First-principles data

We ran r2SCAN meta-GGA on beta-sodium manganese dioxide and found that its mean spins with what they induce (Mn) is 3.91 μB.
We ran r2SCAN meta-GGA on the silver manganese protactinium sulfide AgMnPaS₄ (#74) and found that its mean spins with what they induce (Mn) is 5 μB.
We ran r2SCAN meta-GGA on La₃Co₂Sn₃ intermetallic (#12) and found that its mean spins with what they induce (Co) is 0.37 μB.
We ran r2SCAN+U on the magnesium manganese scandium oxide MgMnSc₂O₆ (#148) and found that its mean spins with what they induce (Mn) is 3 μB.